Within HSE, Cr₂AlC MAX phase is found to have a cell volume V (8 atoms) of 93.76 Å³.
Within r²SCAN, F3 Li1 Mg1 [Pm3̄m] is found to have a cell volume V of 45.60 Å³, a number of atoms in the cell of 5 and a volume per atom of 9.119 Å³.
Pt1 Se4 Ti1 [P2/m] was studied in PBE+D3(BJ), where its cell volume V (Z = 1) equals 124.3 Å³.
Bi4 Cd1 K4 Sr3 [I4̄2m] was studied in PET-OMAD-S (machine-learned potential), where its cell volume V (24 atoms) equals 1002 Å³.
Al4PAs2Sb [R3m] was studied in GGA-PBEsol, where its cell volume V (hexagonal axes) equals 568.4 Å³ and its number of formula units Z equals 3.
Within GGA-PBE, NiAgAl3 [P3m1] is found to have a cell volume V of 79.42 Å³, a number of atoms in the cell of 5 and a volume per atom of 15.88 Å³.
Within r²SCANh, tetragonal zircon BiVO4 [I41/amd] is found to have a cell volume V of 340.8 Å³ and a number of atoms in the cell of 24.
Ge6 Nb2 Ta1 [C222] was studied in GGA-PBE, where its cell volume V equals 295.8 Å³, its number of formula units Z equals 2 and its volume per atom equals 16.43 Å³.
Within PET-MAD-S 1.6 (machine-learned potential), Hf1 Nb1 Si1 [P3m1] is found to have a cell volume V of 56.95 Å³ and a number of atoms in the cell of 3.
Mn1 Na2 O4 Ru1 [P2/m] was studied in HSE, where its cell volume V (8 atoms) equals 85.20 Å³.
Within r²SCAN+rVV10, Sr2InGe [P21/m] is found to have a cell volume V (Z = 2) of 256.6 Å³ and a volume per atom of 32.07 Å³.
Within SevenNet-l3i5 (machine-learned potential), O1 Sc2 [P3̄m1] is found to have a cell volume V (3 atoms) of 45.44 Å³.